Formula  Symmetry  Method  Result
TiTa$_3$Si$_2$  #42  DFT-PBEsol  volume of the conventional unit cell 374.9 Å³; number of formula units Z 4
SnSi$_3$  #115  WC  volume of the conventional unit cell 94.50 Å³; number of formula units Z 1
ordered Ba$_{0.5}$Sr$_{0.5}$ZrS$_3$  #187  MACE-MPA-0 (machine-learned potential)  unit cell volume (10 atoms) 258.8 Å³
SrAuZn  #74  DFT-r2SCAN  cell volume 267.9 Å³; number of atoms in the cell 12